Computed values

With r2SCAN, we obtain for BaAl4S7 (space group Pmn2_1) (at a temperature of 600 K) a median free path (heat carriers) of 1.2 nm, a median speed (heat carriers) of 1.5 km/s and a median lifetime (heat carriers) of 0.87 ps.